## AlInAs2(100) (P-4m2) [zincblende (110)]/CaSnF6(01-12) (R-3) stack
r2SCAN+rVV10 with HSE06 band edges results
hole barrier from the film into the substrate: 6.64 eV
electron barrier from the substrate into the film: 0.0648 eV